| Crystal | Space group | Theory | Remark | Result |
|---|---|---|---|---|
| Eu<sub>2</sub>PdH<sub>6</sub> | #139 | r²SCAN | - | net magnetic moment 13.80 μB per formula unit |
| Ba<sub>2</sub>Ru<sub>7</sub>O<sub>18</sub> | #2 | r²SCAN | - | total spin moment 0.00 μB per formula unit |
| ZrTa2MoS8 | Pmm2 | r2SCAN+rVV10 | another spin order may be lower | total magnetic moment 0.95 μB/formula unit |
| Co<sub>3</sub>Pd<sub>4</sub>Ni<sub>3</sub> | #8 | LDA | another spin order may be lower | total spin moment 8.71 μB per formula unit |